Simulation summary

Q: What does DFT (r2SCAN) give for LiGdCuI5 [Cc]?
A: The unit cell volume is 1186 Å³ and the number of formula units Z is 4.

Task: estimate the PET-MAD-S 1.6 (machine-learned potential) result for AsCd [P6_3/mmc] (remark: doubtful: it relaxed to a cell whose proportions differ from the given one's by over 8%).
Answer: unit cell volume 89.60 Å³, number of formula units Z 2 and volume per atom 22.40 Å³

Q: What does r2SCAN+D3(BJ) give for AsMgPd5 [P4/mmm]?
A: The unit cell volume is 108.1 Å³, the number of formula units Z is 1 and the volume per atom is 15.45 Å³.

Q: What does MACE-MPA-0 (machine-learned potential) give for AlAu2CaGa [P4/nmm]?
A: The unit cell volume (10 atoms) is 207.2 Å³.

Task: estimate the r2SCAN+rVV10 result for Ag8HfK8Mg8O32Sn7 [P1].
Answer: unit cell volume 848.0 Å³, number of formula units Z 1 and volume per atom 13.25 Å³

Task: estimate the DFT-PBE result for rock-salt NZr.
Answer: unit cell volume (Z = 4) 96.37 Å³

Q: What does DFT-PBEsol give for Bi2FeO6Ru [R3]?
A: The unit cell volume (hexagonal axes, Z = 3) is 364.1 Å³.

Q: What does DFT (LDA) give for HfPtSe4 [P2/m]?
A: The unit cell volume (Z = 1) is 130.1 Å³.

Q: What does vdW-DF2 give for Au2MgSnSr [I-4m2]?
A: The unit cell volume is 270.0 Å³, the number of formula units Z is 2 and the volume per atom is 27.00 Å³.

Q: What does PET-OMat-S (machine-learned potential) give for LaNa2S4Y [P2/m]?
A: The unit cell volume (8 atoms) is 195.2 Å³ and the volume per atom is 24.40 Å³.

Q: What does DFT (r2SCAN) give for Hf2Pt3 [Cmcm]?
A: The unit cell volume (20 atoms) is 350.4 Å³.

Q: What does GFN1-xTB (tight binding) give for Mo3S6Se4W2 [Cm]?
A: The unit cell volume is 539.7 Å³ and the number of atoms in the cell is 30.